orthorhombic TeF₄ [P2₁2₁2₁] by diffusion Monte Carlo on cohesion (with LDA's fixed nodes) → atomisation energy per atom calculated with diffusion QMC 3.235 eV atom⁻¹
trigonal Ba₃Si₆O₉N₄ [P3] by diffusion Monte Carlo on cohesion (with LDA's fixed nodes) → atomisation energy per atom calculated with diffusion QMC 6.22 eV atom⁻¹
tetragonal RbCl₄F₅ [I4/m] by diffusion Monte Carlo on cohesion (with LDA's fixed nodes) → atomisation energy per atom calculated with diffusion QMC 1.89 eV atom⁻¹